First-principles data

orthorhombic BaSc₂Te₄ in Pnma / r2SCAN+rVV10 / unit-cell volume (28 atoms) 895.2 Å³
Ca2GaSbO6 in R3 / r2SCAN+rVV10 / unit cell volume (hexagonal axes, 30 atoms) 372.6 Å³
FeZnSn8 in C222 / PET-OMat-S (machine-learned potential) / unit cell volume (Z = 2) 483.0 Å³ / volume per atom 24.15 Å³
rhombohedral Hg₄Cd₃Se₂Te₅ in R3m / Stillinger-Weber (force field) / conventional cell volume (hexagonal axes, Z = 3) 1346 Å³
Ba2BiSbO6 in R-3 / PBEsol / unit-cell volume (hexagonal axes) 466.8 Å³ / number of atoms in the cell 30 / volume per atom 15.56 Å³
Sc2MgBi in P4/mmm / r2SCAN / unit cell volume (Z = 1) 95.16 Å³
triclinic I₈BrCl₃ in P1 / r2SCAN+D3(BJ) / cell volume 485.8 Å³ / number of atoms in the cell 12 / volume per atom 40.49 Å³
alpha-thorium dicarbide in C2/c / vdW-DF2 / cell volume (12 atoms) 202.6 Å³
hexagonal LiBa₄Ta₃O₁₂ in P6₃mc / PBE0 / unit-cell volume 555.6 Å³ / number of formula units Z 2
Nb2Ni3RhAl6 in I4mm / r2SCAN+rVV10 / conventional cell volume (Z = 2) 325.4 Å³ / volume per atom 13.56 Å³
cubic TiPdZn₂ in F4̄3m / PET-MAD-S 1.6 (machine-learned potential) / unit cell volume 231.5 Å³ / number of formula units Z 4
LiH in P63/mmc / PBE / unit cell volume 37.36 Å³ / number of atoms in the cell 4 / volume per atom 9.340 Å³
rhombohedral LaBiMgTiO₆ in R3 / r2SCAN / unit cell volume (hexagonal axes, 30 atoms) 373.8 Å³
Hf2VC3 in C2/m / PBE / unit cell volume (24 atoms) 274.9 Å³
orthorhombic Ca₂HgO₃ in Immm / PBEsol / volume of the unit cell (12 atoms) 164.5 Å³
rhombohedral AlBNAs in R3m / PET-OMAD-S (machine-learned potential) / unit cell volume (hexagonal axes, 12 atoms) 148.4 Å³